When C1 Co1 Ga1 Mn2 (#123) is calculated with DFT (r2SCAN), the Mn 3d orbital occupancy per atom is 5.6, the centroid of the occupied Mn 3d PDOS (EF = 0) is -3.06 eV, the Co 3d orbital occupancy per atom is 7.7, the centroid of the occupied Co 3d PDOS (EF = 0) is -2.46 eV, the Ga 4s orbital occupancy per atom is 1.3 and the centroid of the occupied Ga 4s PDOS (EF = 0) is -7.67 eV.